Computed values

Crystal  Symmetry  Method  Remark  Result
CsTlOF2  P4/mmm  r²SCAN  -  calculated E_gap 0.08 eV
Mg2HfO4 (magnesium hafnium oxide)  Imma  r2SCAN+U  -  calculated density 5.90 g cm⁻³; formation energy with respect to competing phases 66 meV per atom
Th2Te5 (thorium telluride)  I4/mmm  r2SCAN+rVV10  -  calculated density 8.22 g cm⁻³; formation energy with respect to competing phases 183 meV per atom; atomization energy per atom 4.69 eV atom⁻¹; Fermi-level density of states 0.39 per eV per atom
LiMn3Cr2O8 (lithium manganese chromium oxide)  P1  r2SCAN+U  the magnetic order is undecided  max. atomic moment 3.97 Bohr magnetons; saturation magnetisation μ_0M_s 0.64 T; energy change from FM to the most stable non-FM ordering -9.6 meV per magnetic atom
NaNi2S2 (sodium nickel sulfide)  Amm2  r2SCAN+rVV10  -  calculated density 4.11 g cm⁻³; formation energy with respect to competing phases 64 meV per atom; atomization energy per atom 4.06 eV atom⁻¹; Fermi-level density of states 0.68 per eV per atom
Th2SbO2(103)  I4/mmm  r²SCAN  -  γ_surf 0.97 J m⁻²
TiNbN (titanium niobium nitride)  P3m1  PET-OMat-S (machine-learned potential)  -  lowest ω_opt(Γ) (< 0 if imaginary) 162.1 cm^-1
Ti4CN3  Pm-3m  r²SCAN  -  average volume per atom 9.6 Å3/atom